Computed values

According to DFT (PBEsol), NaLiSe (space group P4/nmm) has a bulk elastic modulus of 32 GPa.

According to r2SCAN+U, Ca12YFe3Al4Zr8Si4O48 (space group C2) has a bulk elastic modulus of 129 GPa.

At the r2SCAN meta-GGA level, orthorhombic La3Rh2Ag2Si4 (space group Immm) shows a bulk elastic modulus of 107 GPa.

According to r2SCAN meta-GGA, Y4Fe4Al (space group C2/m) has a bulk elastic modulus of 68 GPa.

At the r2SCAN+rVV10 level, cubic AlN (space group F-43m) shows a bulk elastic modulus of 212 GPa. In experiments on AlN (P63mc), the bulk modulus is 201 GPa.

At the r2SCAN meta-GGA level, hexagonal SnNb3S6 (space group P6_3/mcm) shows a bulk elastic modulus of 64 GPa.

At the r2SCAN meta-GGA level, orthorhombic Sc3Sn7 (space group Cmmm) shows a bulk elastic modulus of 67 GPa.

At the r2SCAN+rVV10 level, triclinic BaCu2Sb2Se6 (space group P-1) shows a bulk elastic modulus of 16 GPa.

According to r2SCAN+rVV10, β-Na2S2 has a bulk elastic modulus of 30 GPa.

At the r2SCAN+U level, rhombohedral CuMnF6 (space group R-3) shows a bulk elastic modulus of 40 GPa.

According to r2SCAN+rVV10, orthorhombic C7H3NO4Zn (space group Pna2_1) has a bulk elastic modulus of 29 GPa.

At the r2SCAN+U level, orthorhombic NiGeO3 (space group Pmma) shows a bulk elastic modulus of 82 GPa.